Crystal, Space group, Case, Theory, Result
(0001) hexagonal ReRh2Ir surface, "P6_3/mmc, No. 194", -, RPBE, nitrogen adsorption energy calculated with the RPBE functional -0.10 eV; oxygen adsorption energy calculated with the RPBE functional 0.58 eV; DFT-RPBE ΔΔE_ads(N − O) -0.67 eV
(001) orthorhombic CeEuRu6B4 surface, "Pmmm, No. 47", -, RPBE, nitrogen adsorption energy calculated with the RPBE functional -1.24 eV; oxygen adsorption energy calculated with the RPBE functional -1.10 eV; DFT-RPBE ΔΔE_ads(N − O) -0.14 eV
LiEuPt2P2, P-3m1, (11-21) surface, RPBE, nitrogen adsorption energy calculated with the RPBE functional -0.19 eV
(11-21) hexagonal ThRhSn surface, "P-62m, No. 189", -, RPBE, nitrogen adsorption energy calculated with the RPBE functional -1.20 eV
(100) B2 GdCu surface, -, -, RPBE, nitrogen adsorption energy calculated with the RPBE functional -1.17 eV
(001) monoclinic Tm2Mo2C3 surface, "C2/m, No. 12", -, RPBE, nitrogen adsorption energy calculated with the RPBE functional -0.89 eV